First-principles data

Within HSE06, B on Si's site next to a vacancy of Si in diamond cubic Si (space group Fd-3m) is found to have a binding energy (positive if they attract) (B_Si(-1) + v_Si(+2) → B_Si–v_Si(+1)) of 0.86 eV, a binding energy (positive if they attract) (B_Si(-1) + v_Si(+1) → B_Si–v_Si(0)) of 0.71 eV and a binding energy (positive if they attract) (B_Si(-1) + v_Si(0) → B_Si–v_Si(-1)) of 0.11 eV.
The Si–Ti complex (Si<sub>Zr</sub>–Ti<sub>Zr</sub>) in monoclinic ZrO<sub>2</sub> was studied in r2SCAN (remark: some electrons of Si_Zr–Ti_Zr(-2) may be the host's own), where its binding energy (positive if they attract) (Si_Zr(-1) + Ti_Zr(-1) → Si_Zr–Ti_Zr(-2)) equals 0.17 eV.
Sc on Si's site next to a vacancy of C in 4H-SiC (space group P63mc) was studied in HSE06, where its binding energy (positive if they attract) (Fermi level at the valence band's top) equals 2.05 eV, its binding energy (positive if they attract) (Fermi level at mid-gap) equals 2.56 eV, its binding energy (positive if they attract) (Fermi level at the conduction band's bottom) equals 1.99 eV and its binding energy (positive if they attract) (between neutral defects) equals 3.93 eV.
Within HSE06, Be on B's site next to Mg on B's site in h-BN (space group P63/mmc) (remark: Be_B–Mg_B(-2) has rearranged away from the named sites) is found to have a binding energy (positive if they attract) (Fermi level at mid-gap) of 0.03 eV and a binding energy (positive if they attract) (Fermi level at the conduction band's bottom) of 0.03 eV.
The vacancy–H complex (v<sub>Al</sub>–H<sub>i</sub>) in wurtzite AlN was studied in r2SCAN (remark: v_Al can rearrange into a lower defect), where its binding energy (positive if they attract) (v_Al(0) + H_i(+1) → v_Al–H_i(+1)) equals 2.43 eV, its binding energy (positive if they attract) (v_Al(-1) + H_i(+1) → v_Al–H_i(0)) equals 3.53 eV, its binding energy (positive if they attract) (v_Al(-2) + H_i(+1) → v_Al–H_i(-1)) equals 4.09 eV and its binding energy (positive if they attract) (v_Al(-3) + H_i(+1) → v_Al–H_i(-2)) equals 4.61 eV.
Within HSE06, the O–O complex (O<sub>Se</sub>–O<sub>Se</sub>) in 2H-WSe<sub>2</sub> (space group No. 194) is found to have a binding energy (positive if they attract) (O_Se(0) + O_Se(0) → O_Se–O_Se(0)) of 0.33 eV.
Within r2SCAN, the Hf–Ti complex (Hf<sub>In</sub>–Ti<sub>In</sub>) in bixbyite In<sub>2</sub>O<sub>3</sub> is found to have a binding energy (positive if they attract) (Hf_In(+1) + Ti_In(+1) → Hf_In–Ti_In(+2)) of -0.24 eV.
The Al–Na complex (Al<sub>Zn</sub>–Na<sub>Zn</sub>) in wurtzite ZnO was studied in PBE0 (remark: a level of Na_Zn may be missing), where its binding energy (positive if they attract) (Al_Zn(+1) + Na_Zn(-1) → Al_Zn–Na_Zn(0)) equals 0.60 eV.